According to r2SCAN, ZnSrOSe [No. 36] (remark: signs depend on the cell's orientation) has an electronic contribution to the Pockels coefficient r33 of -0.61 pm/V, an electronic contribution to the Pockels coefficient r23 of 0.05 pm/V, an electronic contribution to the Pockels coefficient r51 of 0.37 pm/V, an electronic contribution to the Pockels coefficient r13 of 0.31 pm/V and an electronic contribution to the Pockels coefficient r42 of 0.05 pm/V.

According to r2SCAN, Mg2TiRh5B2 [P4/mbm] has an incompressibility of 201 GPa.

According to r2SCAN, Al6PdY2Si4 [No. 166] has a N(EF) of 0.22 per eV per atom.

At the r2SCAN+rVV10 with HSE06 band edges level, the cubic NaBr(100)/cubic Si(100) interface, fit 3 shows a band offset VBM(NaBr) − VBM(Si) of -2.67 eV and a band offset CBM(NaBr) − CBM(Si) of 1.55 eV.